Computed values

crystal; symmetry; system; theory; result
Ca4Ni3In16; P4/mmm; -; r²SCAN; "σ_abs/V for a small spherical nanoparticle in water at λ = 400–700 nm 12 μm²/μm³; σ_abs/V for a small spherical nanoparticle in water at λ = 700–1350 nm 3.0 μm²/μm³"
Zr3Al5; Pmmm; -; r²SCAN; "CIELAB lightness L* 77; CIELAB a* 1; color parameter b* 1; chroma (C*_ab) 1"
Cu4SiP8; I4_1/a; -; r²SCAN; average linear thermal expansion coefficient at 1000 K 13.3 10⁻⁶/K
La6AsTe3S2; C2/m; (10-1) surface, outermost layer 3 La, subsurface AsTe3S2; r2SCAN+rVV10; work function φ 2.64 eV